Calculations on Sn2InSr (P4/mmm) with DFT-r2SCAN yield a G of 20.1 GPa, a Young's modulus (Y) of 51.7 GPa, a Poisson ratio (ν) of 0.29, a mass per unit volume of 6.18 g/cc, a bulk modulus of 39.7 GPa and a universal anisotropy of 0.49.

Calculations on the (011) surface of Ti4Sr4O11 (Amm2) (top layer a half layer of O, then a half layer of O and Sr2Ti2O2 and, on the other side, top layer a half layer of O, then a half layer of O, Sr2Ti2O2, O, 2 O and O) with DFT-r2SCAN yield a mean surface energy γ of 1.21 J m⁻² and an azimuthally averaged mean surface stress (tensile > 0) of 0.5 N/m.

With DFT-r2SCAN, we obtain for Ga5Ru6V (Immm) a shortest Ru–Ga distance of 2.55 angstrom and a shortest V–Ru distance of 2.59 angstrom.

With DFT-r2SCAN, we obtain for Ti3PdPt2 (Cmmm) a density of electronic states at ε_F of 0.66 per eV per atom.

Calculations on NaInPo2 (I4/mcm) with r2SCAN+rVV10 yield a shortest In–Po distance of 2.92 angstrom and a shortest Na–Po distance of 3.59 angstrom.

With DFT-PBEsol, we obtain for RhMnCaP2 (I-4m2) (uniaxial strain ε = -0.5% along [100]) a minimum optical phonon frequency ω_min at the Γ point (imaginary modes negative) of 182.4 cm⁻¹.

With DFT-r2SCAN, we obtain for AlMgYS4 (Imma) an Y RMS displacement per axis at 0 K of 0.041 angstrom, a Mg RMS displacement per axis at 0 K of 0.062 angstrom, an Al RMS displacement per axis at 0 K of 0.051 angstrom and a S RMS displacement per axis at 0 K of 0.052 angstrom.

Calculations on ZnS (P63mc) with DFT-r2SCAN (remark: signs depend on the cell's orientation) yield an electronic contribution to the electro-optic coefficient r33 of -1.56 pm/V, an electronic contribution to the electro-optic coefficient r13 of 0.75 pm/V and an electronic contribution to the electro-optic coefficient r51 of 0.75 pm/V.

Calculations on Ti2GeC (R-3m) with DFT-r2SCAN yield a resistivity–mean free path product along the worst axis of 15.3 ×10⁻¹⁶ Ω m².

With DFT-r2SCAN, we obtain for BiRhMg3 (Pmma) an ε′(633 nm) of -3.5 and a dielectric loss factor ε″ at 633 nm wavelength of 17.

With DFT-r2SCAN, we obtain for CuYCaS3 (P21/m) an EFG V_zz (Cu) of 1.51 ×10²¹ V/m², an EFG asymmetry (Cu) of 0.48, a Cu NQCC (absolute value) of 8.02 MHz and a highest pure quadrupole resonance frequency of copper of 4.16 MHz.

Calculations on CoCaTe2O8 (Cmmm) with r2SCAN+U yield an abs(m_spin) on Co (SOC) of 2.63 Bohr magnetons.

With r2SCAN+U, we obtain for TiLiSi2O6 pyroxene a m_e* of 13.00 m_e.

With DFT-r2SCAN, we obtain for monoclinic BaBiO3 (C2/m) (remark: has imaginary modes) a most negative phonon frequency of -16 cm⁻¹, a phonon cutoff frequency of 572 cm⁻¹ and a highest LO phonon frequency at Γ of 526 cm⁻¹.

With MVS, we obtain for PtCa3O4 (I4/mmm) a m_e* of 0.83 m_e.

Calculations on Cr3GaMn2S8 (R-3m) (temp. 600 K) with DFT-r2SCAN yield a κ_L along a of 5.3 W/(m K), a κ_L,b of 5.3 W/(m K) and a κ_L,c of 4.9 W/(m K).